At the r2SCAN level, Cs₂URu₃O₁₂ (R3̄m) shows a volume of the unit cell (hexagonal axes) of 837.0 Å³, a number of atoms in the cell of 54 and a volume per atom of 15.50 Å³. According to PBEsol, RuRh2CoAl4 (P4mm) has a volume of the unit cell (8 atoms) of 101.6 Å³ and a volume per atom of 12.70 Å³. According to HSE06, PbGe₄S₂Se₃ (R3m) has a volume of the unit cell (hexagonal axes) of 704.0 Å³ and a number of atoms in the cell of 30. According to OFR2, CrAu₃ (Pm3̄m) (remark: not the ground state) has a volume of the unit cell of 66.79 Å³ and a number of formula units Z of 1. According to LDA, Tl₃AsSe₃ (R3m) has a volume of the unit cell (hexagonal axes) of 555.0 Å³, a number of atoms in the cell of 21 and a volume per atom of 26.43 Å³. According to LDA, Hf₃Pd (Pm3̄n) has a volume of the unit cell of 149.3 Å³, a number of atoms in the cell of 8 and a volume per atom of 18.66 Å³. At the r2SCAN+rVV10 level, BiCuTiO₄ (Pc) shows a volume of the unit cell of 535.5 Å³, a number of formula units Z of 6 and a volume per atom of 12.75 Å³. At the r2SCAN+rVV10 level, ordered Hg₀.₅Zn₀.₅Te (P4̄m2) shows a volume of the unit cell (4 atoms) of 125.0 Å³. According to PBEsol, FrNa₂AsS₄ (I4̄2m) has a volume of the unit cell (16 atoms) of 453.9 Å³. According to PET-OMAD-S (machine-learned potential), Al₂NP (P4̄m2) has a volume of the unit cell (Z = 1) of 59.11 Å³. At the HSE06 level, Ca2Pd2Zn (Immm) shows a volume of the unit cell (Z = 2) of 217.8 Å³. At the LDA level, ZnTiMoO₆ (Cm) shows a volume of the unit cell (Z = 2) of 202.3 Å³ and a volume per atom of 11.24 Å³. At the r2SCAN+rVV10 level, CoTiMoS6 (Pm) shows a volume of the unit cell (72 atoms) of 1232 Å³. According to SG4, Zr₂Zn₃Si (Pmm2) has a volume of the unit cell of 97.75 Å³ and a number of atoms in the cell of 6. According to CHGNet 0.3.0 (machine-learned potential), zinc blende BP (F4̄3m) has a volume of the unit cell (Z = 4) of 93.66 Å³. According to r2SCAN, CuPtSnS₄ (Imma) has a volume of the unit cell of 537.0 Å³ and a number of atoms in the cell of 28.